DFT results

Q: What does HSE12s give for Pd₃IrGe₄ [C2/m]?
A: The conventional cell volume (Z = 2) is 259.9 Å³.

Task: estimate the PBEsol result for Co3Cu [P-6m2].
Answer: cell volume V 42.30 Å³, number of atoms in the cell 4 and volume per atom 10.58 Å³

Task: estimate the r2SCAN result for Ni7PtSi4 [I-42m].
Answer: conventional cell volume (24 atoms) 302.4 Å³

Task: estimate the r2SCAN result for V₅Ge [Cmmm].
Answer: cell volume V 159.8 Å³ and number of atoms in the cell 12

Q: What does r2SCAN give for LiSbS2 [Fd-3m]?
A: The unit cell volume (64 atoms) is 1311 Å³.

Q: What does r2SCAN give for Mg₂ZrCr [P2₁/m]?
A: The volume of the unit cell is 664.0 Å³ and the number of formula units Z is 8.

Q: What does vdW-DF2 give for V₂SeS₃H₂ [Pm]?
A: The unit cell volume is 122.4 Å³ and the number of atoms in the cell is 8.

Task: estimate the r²SCAN+rVV10 result for chalcopyrite MgSiAs₂.
Answer: unit cell volume (Z = 4) 371.1 Å³

Task: estimate the r2SCAN result for eta-Ti₃NiAl₂O.
Answer: volume of the conventional unit cell (Z = 16) 1450 Å³

Task: estimate the r2SCAN result for InGa₄N₃Bi₂ [R3m].
Answer: unit-cell volume (hexagonal axes, 30 atoms) 557.0 Å³

Q: What does r2SCAN give for Gd3MgPdCd2Ga2 [Amm2]?
A: The unit cell volume (18 atoms) is 403.9 Å³ and the volume per atom is 22.44 Å³.

Task: estimate the r²SCAN+rVV10 result for Rb₂TeO₃ [P2₁/c].
Answer: unit-cell volume 513.8 Å³, number of atoms in the cell 24 and volume per atom 21.41 Å³

Q: What does r2SCAN give for SrSmO(BO₃) [P6̄m2]?
A: The unit cell volume is 98.70 Å³ and the number of formula units Z is 1.

Task: estimate the PET-OMat-S (machine-learned potential) result for Ta₃NbO₁₀ [Cm].
Answer: cell volume 398.1 Å³, number of formula units Z 2 and volume per atom 14.22 Å³

Task: estimate the r2SCAN result for In₆SnO₇(OH)₇ [P1].
Answer: unit-cell volume 570.6 Å³ and number of formula units Z 2

Task: estimate the PBEsol result for TiSiO₄ [F4̄3m].
Answer: volume of the unit cell 494.5 Å³, number of atoms in the cell 24 and volume per atom 20.61 Å³

Task: estimate the r2SCAN result for wurtzite InP.
Answer: volume of the unit cell 102.8 Å³ and number of atoms in the cell 4

Q: What does PBE give for MnO [P4₂/mmc] (remark: not the ground state)?
A: The unit cell volume (Z = 2) is 46.75 Å³.

Q: What does r²SCANh give for SrC₂N₄H₂ [C2/c]?
A: The volume of the conventional unit cell is 426.2 Å³ and the number of atoms in the cell is 36.

Task: estimate the r²SCANh result for Ba₃TeO₆ [R3̄].
Answer: unit cell volume (hexagonal axes, 30 atoms) 509.1 Å³

Task: estimate the PET-OMAD-S (machine-learned potential) result for AgCuAl₂Se₄ [Amm2].
Answer: cell volume V (Z = 2) 362.0 Å³ and volume per atom 22.62 Å³

Task: estimate the r2SCAN result for SrPdCu2Si [Imm2].
Answer: unit cell volume 180.0 Å³, number of atoms in the cell 10 and volume per atom 18.00 Å³

Q: What does r2SCAN give for In₂TiO₅ [Pnma]?
A: The conventional cell volume is 380.8 Å³ and the number of atoms in the cell is 32.

Task: estimate the PET-OMat-S (machine-learned potential) result for Ru6GeSi [R-3m].
Answer: unit cell volume (hexagonal axes) 336.9 Å³ and number of formula units Z 3